NdCrOSeS in No. 12, temperature: 300 by Boltzmann equation in the hybrid HSE06 (remark: without scattering by spins) => HSE06 lattice thermal conductivity κ_lat at 300 K, averaged over x, y and z 7.6 W/m·K, HSE06-BTE phonon thermal conductivity at 300 K, minimised over all directions 5.61 W/m·K, highest-to-lowest directional ratio of lattice thermal conductivity κ_l at 300 K obtained by solving the BTE with HSE06 1.92
Rb3Ca2W2O8(AsO4) in C2/c, temperature: 300 by Boltzmann equation in the hybrid HSE06 => HSE06 lattice thermal conductivity κ_lat at 300 K, averaged over x, y and z 0.86 W/m·K, HSE06-BTE phonon thermal conductivity at 300 K, minimised over all directions 0.68 W/m·K, highest-to-lowest directional ratio of lattice thermal conductivity κ_l at 300 K obtained by solving the BTE with HSE06 1.58, average phonon linewidth-to-frequency ratio at 300 K from the Boltzmann transport equation with HSE06 4.64 %, proportion of lattice thermal conductivity due to interband phonon tunnelling at 300 K (Boltzmann transport, HSE06) 40.49 %